## tetragonal ErCo2Ge2(100) surface [I4/mmm], thickness t = 7.8 Å
PBEsol results
surface energy: 1.87 J/m²

## CaAl2Si2-type BaCd2As2 [P-3m1], (10-12) surface, ending in As over Cd
r2SCAN+rVV10 results
surface energy: 0.71 J/m²

## monoclinic TiNb2(110) surface [P2_1/m]
r2SCAN+rVV10 results
surface energy: 2.59 J/m²

## trigonal Hf3TiBi2P2(11-20) surface [P3m1], thickness t = 7.5 Å
r2SCAN results
surface energy: 1.47 J/m²

## monoclinic Cs2Hf3Ge3WO16(010) surface [Cm]
r2SCAN results
surface energy: 0.77 J/m²

## Cu3PSe4 [I-42m], (001) surface, ending in half a plane of Cu over 2 Se
r2SCAN results
surface energy: 0.40 J/m²

## monoclinic thallium(I) carbonate (Tl2CO3) [C2/m], (001) surface, thickness t = 12.8 Å
r2SCAN results
surface energy: 0.13 J/m²

## tetragonal BeGeP2(110) surface [I-42d]
r2SCAN+rVV10 results
surface energy: 1.28 J/m²

## orthorhombic SrCd2O3(001) surface [Immm]
r2SCAN results
remark: perhaps lowered by a distortion
surface energy: 0.72 J/m²

## γ''-NbNi3(111) surface, spin-paired calculation
r2SCAN results
surface energy: 2.67 J/m²

## trigonal Be15Al4O21(2-1-11) surface [P31m]
r2SCAN results
remark: may be polar
surface energy: 1.79 J/m²

## orthorhombic SiS2 [Ibam], (010) surface
r2SCAN+rVV10 results
surface energy: 0.11 J/m²

## trigonal In3AlAs2Sb2(11-20) surface [P3m1], thickness t = 6.6 Å
PET-MAD-S 1.6 (machine-learned potential) results
surface energy: 0.46 J/m²

## lonsdaleite germanium(11-20) surface
r2SCAN results
surface energy: 1.03 J/m²
measured: Ge (Fd-3m): surface energy 1.06 J/m² ({111} implied)

## tetragonal Be6SiP2S(103) surface [P-4m2]
r2SCAN+rVV10 results
remark: may be polar
surface energy: 0.93 J/m²

## Tl4Sb4TeS7 [P1], (1-10) surface
r2SCAN+rVV10 results
surface energy: 0.31 J/m²

## monoclinic Bi2Mg10Te7(001) surface [P2_1]
r2SCAN+rVV10 results
surface energy: 0.43 J/m²

## trigonal V2CS2(0001) surface [P-3m1]
r2SCAN results
surface energy: 0.04 J/m²

## monoclinic MnSb2S4(10-2) surface, terminated by Sb over S, S, S and S
r2SCAN+rVV10 results
surface energy: 0.37 J/m²

## monoclinic MgB13H11(100) surface [C2/m]
r2SCAN results
surface energy: 0.23 J/m²

## Ta2NbWC4 [R3m], (11-20) surface, 4.7 Å film
r2SCAN results
surface energy: 3.24 J/m²

## rhombohedral Ba3NiO4(01-15) surface [R-3]
r2SCAN+U results
remark: perhaps lowered by a distortion
surface energy: 0.70 J/m²

## triclinic Be8Sn7SiAs12P4(032) surface [P1]
r2SCAN results
remark: may be polar
surface energy: 0.92 J/m²

## monoclinic MoAl3(312) surface [C2/m], terminated by MoAl3 over MoAl3
r2SCAN results
surface energy: 1.75 J/m²